Calculated properties

We ran DFT-r2SCAN on ZnSr2Si3 [Fmmm] (remark: metallic, and in good metals electrons carry most of the heat) and found that its K/μ is 1.29, its longitudinal sound velocity is 5.71 km s⁻¹, its transverse acoustic velocity is 3.53 km s⁻¹, its vm is 3.89 km s⁻¹, its Debye characteristic temperature is 407 K and its glass limit of κ_lat is 0.88 W m-1 K-1.

When PtCuLa4Ra2O10 [Cmmm] is calculated with DFT-r2SCAN, the hole mass parallel to the c-axis is 2.0 m_0, the hole effective mass along b is 3.7 m_0 and the effective mass of holes in the a direction is 12 m_0.